Simulation summary

r2SCAN with HSE06's shift predicts that amorphous ZrO2–HfO2–La2O3–SiO2 (59.9 mol% ZrO2, 24.6 mol% HfO2, 7 mol% La2O3, 8.6 mol% SiO2) (remark: a learned potential made the glass) has a calculated Tauc band gap of 5.36 eV and a real part of the refractive index at 633 nm of 2.090.
r2SCAN with HSE06's shift gives amorphous Ge24Te57Se19 (remark: a learned potential made the glass; this method failed a lab check: Tauc gap, between like materials) a calculated Tauc band gap of 0.830 eV.
r2SCAN with HSE06's shift predicts that amorphous Al68Sr32 oxide (remark: a learned potential made the glass) has a calculated Tauc band gap of 5.073 eV and a real part of the refractive index at 633 nm of 1.671.
r2SCAN with HSE06's shift predicts that amorphous HfO2–La2O3–SiO2 (68.9 mol% HfO2, 13 mol% La2O3, 18.1 mol% SiO2) (remark: a learned potential made the glass) has a calculated Tauc band gap of 5.700 eV and a real part of the refractive index at 633 nm of 1.987.
r2SCAN with HSE06's shift gives amorphous ZrO2-HfO2 (39 mol% HfO2, balance ZrO2) (remark: a learned potential made the glass) a calculated Tauc band gap of 5.180 eV and a real part of the refractive index at 633 nm of 2.150.
r2SCAN with HSE06's shift predicts that amorphous Al48Zr35La17 oxynitride with 39% N (remark: a learned potential made the glass) has a calculated Tauc band gap of 3.68 eV and a real part of the refractive index at 633 nm of 2.175.
r2SCAN with HSE06's shift predicts that amorphous As43Se57 (at.%) (remark: a learned potential made the glass; this method failed a lab check: Tauc gap, between like materials) has a calculated Tauc band gap of 1.54 eV.
r2SCAN with HSE06's shift predicts that amorphous Ge34Se66 (at.%) (remark: a learned potential made the glass; this method failed a lab check: Tauc gap, between like materials) has a calculated Tauc band gap of 1.406 eV.